Calculated properties

MgTiZnIn [Pmmm, No. 47] by r2SCAN => plasma frequency ω_p 3.33 eV, rms Fermi velocity ⟨v_F²⟩^(1/2) 5.01 ×10⁵ m/s, interconnect figure of merit ρλ 24.3 ×10⁻¹⁶ Ω m², ω_p,min 2.64 eV, max. plasma freq. 3.67 eV, electrical resistivity times electron mean free path (ρ·λ) for transport along the best axis 18.9 ×10⁻¹⁶ Ω m²
CaLaIn2 [P4/mmm, No. 123] by r2SCAN => plasma frequency ω_p 4.07 eV, rms Fermi velocity ⟨v_F²⟩^(1/2) 6.04 ×10⁵ m/s, interconnect figure of merit ρλ 18.9 ×10⁻¹⁶ Ω m², ω_p,min 3.73 eV, max. plasma freq. 4.67 eV, electrical resistivity times electron mean free path (ρ·λ) for transport along the best axis 14.4 ×10⁻¹⁶ Ω m²
Sr2Pd3Bi3 [Immm] by r²SCAN+rVV10 => plasma frequency ω_p 3.36 eV, rms Fermi velocity ⟨v_F²⟩^(1/2) 5.97 ×10⁵ m/s, interconnect figure of merit ρλ 28.9 ×10⁻¹⁶ Ω m², ω_p,min 2.92 eV, max. plasma freq. 3.67 eV, electrical resistivity times electron mean free path (ρ·λ) for transport along the best axis 23.7 ×10⁻¹⁶ Ω m²
EuCo2As2 [I4/mmm, No. 139] by r2SCAN => plasma frequency ω_p 3.54 eV, rms Fermi velocity ⟨v_F²⟩^(1/2) 3.99 ×10⁵ m/s, interconnect figure of merit ρλ 16.0 ×10⁻¹⁶ Ω m², ω_p,min 3.31 eV, max. plasma freq. 3.97 eV, electrical resistivity times electron mean free path (ρ·λ) for transport along the best axis 13.3 ×10⁻¹⁶ Ω m²
B2 TmCd by r2SCAN => plasma frequency ω_p 4.85 eV, rms Fermi velocity ⟨v_F²⟩^(1/2) 5.74 ×10⁵ m/s, interconnect figure of merit ρλ 12.3 ×10⁻¹⁶ Ω m²
Fe3Ni4Al [I4/mmm] by r2SCAN => plasma frequency ω_p 6.04 eV, rms Fermi velocity ⟨v_F²⟩^(1/2) 5.84 ×10⁵ m/s, interconnect figure of merit ρλ 9.26 ×10⁻¹⁶ Ω m², ω_p,min 6.01 eV, max. plasma freq. 6.11 eV, electrical resistivity times electron mean free path (ρ·λ) for transport along the best axis 9.01 ×10⁻¹⁶ Ω m²
ScP2Se6 [R3, No. 146] by r²SCAN+rVV10 => plasma frequency ω_p 0.83 eV, rms Fermi velocity ⟨v_F²⟩^(1/2) 1.01 ×10⁵ m/s, interconnect figure of merit ρλ 80.0 ×10⁻¹⁶ Ω m², ω_p,min 0.51 eV, max. plasma freq. 0.95 eV, electrical resistivity times electron mean free path (ρ·λ) for transport along the best axis 62.3 ×10⁻¹⁶ Ω m²
ScMn2Ni9 [P4/mmm] by r2SCAN => plasma frequency ω_p 3.88 eV, rms Fermi velocity ⟨v_F²⟩^(1/2) 3.41 ×10⁵ m/s, interconnect figure of merit ρλ 13.3 ×10⁻¹⁶ Ω m², ω_p,min 3.37 eV, max. plasma freq. 4.11 eV, electrical resistivity times electron mean free path (ρ·λ) for transport along the best axis 11.6 ×10⁻¹⁶ Ω m²